Calculated properties

formula  space group  method  remark  result
Ba3Pt2O7  Cc  r²SCAN  the magnetic order is undecided  total magnetic moment 1.00 μB per formula unit
Zn8TeSe2S5  I-4  r²SCAN  -  total magnetic moment 0.00 μB/formula unit
tetragonal RuRhPt$_2$Co$_2$Al$_6$  #107  PBEsol  another spin order may be lower  total magnetic moment per formula unit 0.70 μB
Ti5NbC4  C2/m  r²SCAN  -  total magnetic moment per formula unit 0.63 μB
tetragonal Sr$_2$CuSi$_2$O$_7$  #113  HSE06  other calculations of this phase find no net moment  total spin moment per formula unit 1.00 μB
orthorhombic Sc$_2$Zr$_3$N$_4$  #71  r²SCAN  -  magnetic moment 0.00 μB per formula unit
hexagonal LiTi$_3$O$_2$  #194  r²SCAN  the magnetic order is undecided  total magnetic moment 0.34 μB per formula unit
cubic PdSiAs  #198  r²SCAN+rVV10  -  net moment 0.00 μB/formula unit
orthorhombic Tl$_5$Pd$_2$F$_{13}$  #65  r²SCAN  -  magnetic moment per formula unit 0.00 μB
orthorhombic lanthanum dihydride  #62  r²SCAN  -  total magnetic moment per formula unit 0.00 μB
Heusler TiCo$_2$Sn  #225  PBEsol  -  total spin moment per formula unit 1.99 μB
K2MnH6  Fm-3m  HSE06  other calculations of this phase find no net moment  total spin moment 3.00 μB/formula unit